Compound & Space group & System & Method & Remark & Result \\
\hline
P21/c La2SiO5(100) on P3221 SiO2(01-11) & - & - & r2SCAN+rVV10 with HSE06 band edges & - & valence-band offset (La$_{2}$SiO$_{5}$ minus SiO$_{2}$) 2.15 eV; conduction-band offset (La$_{2}$SiO$_{5}$ minus SiO$_{2}$) 0.52 eV \\
Y$_{2}$PdCu$_{4}$Ga$_{3}$ & P$\bar{4}$m2 & - & r2SCAN & - & absorptive part of the interband relative permittivity at 0.5 eV 125; absorptive part of the interband relative permittivity at 0.75 eV 61; absorptive part of the interband relative permittivity at 1 eV 38; absorptive part of the interband relative permittivity at 1.25 eV 25; absorptive part of the interband relative permittivity at 1.5 eV 14; absorptive part of the interband relative permittivity at 2 eV 7.6 \\
Y$_{3}$CBi & Cmcm & - & r2SCAN & - & rigidity modulus 44.7 GPa; E 112 GPa; Poisson ratio 0.25; ρ 6.65 g/cc; K 72.1 GPa; elastic anisotropy (universal index) 0.46 \\
La$_{3}$Mg$_{3}$Co$_{2}$ & C2/m & - & r2SCAN & - & unscreened plasma frequency 2.02 eV; root mean square (RMS) electron velocity on the Fermi surface 2.43 ×10⁵ m/s; ρλ 32.1 ×10⁻¹⁶ Ω m²; lowest Drude plasma frequency 1.54 eV; highest plasma frequency ω$_{p}$ in any direction 2.37 eV; product of resistivity and electron mean free path along the most favourable axis 25.1 ×10⁻¹⁶ Ω m² \\
LuTiNb26V26C54 & P-3m1 & - & PBEsol & - & enthalpy of formation -0.5 eV atom⁻¹ \\
PdZnF$_{4}$ & I$\bar{4}$ & - & PET-OMat-S (machine-learned potential) & - & lowest zone-centre optic mode frequency (negative when imaginary) 104.5 cm-1 \\
CsRbAsP$_{2}$ & Fmmm & - & r2SCAN+rVV10 & - & energy above hull (E$_{hull}$) 8 meV atom⁻¹; cohesive energy of the solid 2.93 eV atom⁻¹; ρ 3.51 g/cc \\
Sr2SiO4 & I4/mmm & - & PBEsol+D3 & - & volume 12 Å3/atom \\
Dy$_{2}$Pd$_{2}$In & P4/mbm & (100) surface plane, outermost layer a half layer of In, subsurface Pd & r2SCAN & - & surface formation energy 1.3 J m⁻² \\
Ag$_{2}$ZnO$_{4}$ & I4$_{1}$/a & - & r2SCAN & - & r2SCAN-calculated gap in the absence of spin-orbit effects 1.05 eV \\
Cu$_{2}$HgSiTeS$_{3}$ & Cm & - & r2SCAN & - & ε$_{s}$ 16 \\
dilithium peroxide & P$\bar{6}$m2 & - & r2SCAN & signs depend on the cell's orientation & ionic contribution to the Pockels coefficient r$_{22}$ 0.89 pm/V \\